{"formula": "Ba3SbTe", "sg": "P3m1", "xc": "r2SCAN+rVV10", "net magnetic moment [μB/atom]": 0.00}
{"formula": "Ni5SbAs", "sg": "P4/mmm", "xc": "r²SCAN", "net magnetic moment [μB/atom]": 0.07}
{"formula": "Ag₆InO₁₁N", "sg": "Fmm2", "xc": "r²SCAN", "net magnetic moment [μB/atom]": 0.00}
{"formula": "wurtzite-derived Mg₂SbN₃", "sg": "Cmc2₁", "xc": "r2SCAN+rVV10", "net magnetic moment [μB/atom]": 0.00}
{"formula": "Mn-Fe-Al compound MnFeAl₄", "sg": "P4/mmm", "xc": "GGA-PBEsol", "net magnetic moment [μB/atom]": 0.16}
{"formula": "SbAs", "sg": "Pnma", "xc": "r2SCAN+rVV10", "net magnetic moment [μB/atom]": 0.00}
{"formula": "Cs₃Au₃P₂ (cesium gold phosphide)", "sg": "R-3m", "xc": "r2SCAN+rVV10", "net magnetic moment [μB/atom]": 0.00}
{"formula": "Eu₃WO₉B", "sg": "P6₃", "xc": "r²SCAN", "net magnetic moment [μB/atom]": 1.29}
{"formula": "As₂Te₂Se", "sg": "R-3m", "xc": "r2SCAN+D4", "net magnetic moment [μB/atom]": 0.00}
{"formula": "La2NiO2", "sg": "I4/mmm", "xc": "HSE", "net magnetic moment [μB/atom]": 0.20}
{"formula": "V-Mn-Co compound V₃Mn₂Co", "sg": "P4/mmm", "xc": "MS-B86bl", "net magnetic moment [μB/atom]": 0.30}
{"formula": "Mn-Rh-Pt compound MnRhPt₆", "sg": "P4/mmm", "xc": "r²SCAN", "net magnetic moment [μB/atom]": 0.00}
{"formula": "TiMnCoGe (titanium manganese cobalt germanide)", "sg": "F-43m", "case": "(110) facet, 4.1 Å film", "xc": "rev-vdW-DF2", "remark": "doubtful", "net magnetic moment [μB/atom]": 0.43}
{"formula": "CaCuSiO4·H2O", "sg": "P21/c", "xc": "r2SCAN+U", "net magnetic moment [μB/atom]": 0.00}
{"formula": "YGaS₃ (yttrium gallium sulfide)", "sg": "Cmc2₁", "xc": "r2SCAN+rVV10", "net magnetic moment [μB/atom]": 0.00}
{"formula": "ScZr₄N (scandium zirconium nitride)", "sg": "C2/c", "xc": "r²SCAN", "net magnetic moment [μB/atom]": 0.00}
{"formula": "VCr3Ni3", "sg": "P21/m", "xc": "r²SCAN", "net magnetic moment [μB/atom]": 0.00}
{"formula": "HfTi4In", "sg": "Cmmm", "xc": "r²SCAN", "net magnetic moment [μB/atom]": 0.00}
{"formula": "CuICl", "sg": "P-1", "xc": "r2SCAN+rVV10", "net magnetic moment [μB/atom]": 0.00}
{"formula": "Nd₃Cu₃Sb₄ (neodymium copper antimonide)", "sg": "R-3m", "xc": "r2SCAN+rVV10", "remark": "4f moments left out", "net magnetic moment [μB/atom]": 0.00}
{"formula": "Tl₂CrUCl₈ (thallium chromium uranium chloride)", "sg": "P-1", "xc": "r2SCAN+U+rVV10", "net magnetic moment [μB/atom]": 0.50}
{"formula": "AlInIr₂Co₂Hf₂", "sg": "P-4m2", "xc": "r²SCAN", "net magnetic moment [μB/atom]": 0.00}
{"formula": "Co₃Pd₉Te₈ (cobalt palladium telluride)", "sg": "C2", "xc": "r²SCAN", "net magnetic moment [μB/atom]": 0.06}
{"formula": "ZnBa₂TeO₆", "sg": "Fm-3m", "xc": "r²SCAN", "net magnetic moment [μB/atom]": 0.00}
{"formula": "Al2CrS4", "sg": "Imma", "xc": "r²SCAN", "net magnetic moment [μB/atom]": 0.00}
{"formula": "Gd₃Mn₂C₆ (gadolinium manganese carbide)", "sg": "P6₃/m", "xc": "r²SCAN", "net magnetic moment [μB/atom]": 1.65}
{"formula": "Sr₂₁Co₁₄O₄₃ (strontium cobalt oxide)", "sg": "P-1", "xc": "r2SCAN+U", "net magnetic moment [μB/atom]": 0.00}
{"formula": "Rb4NaNi3F12", "sg": "Im-3m", "xc": "r2SCAN+U", "net magnetic moment [μB/atom]": 0.00}
{"formula": "BaHfTe2", "sg": "Cmcm", "xc": "r²SCAN", "remark": "the magnetic order is undecided", "net magnetic moment [μB/atom]": 0.01}
{"formula": "Co-Pd-Ni compound Co₃Pd₄Ni", "sg": "Pmm2", "case": "+1% uniaxial strain along [010]", "xc": "LDA", "net magnetic moment [μB/atom]": 0.95}
{"formula": "Pt-Fe compound Pt₃Fe₄", "sg": "R3", "xc": "GGA-PBEsol", "net magnetic moment [μB/atom]": 1.71}
{"formula": "Y-Cu-Ga compound Y₆Cu₂Ga", "sg": "Immm", "xc": "r²SCAN", "net magnetic moment [μB/atom]": 0.00}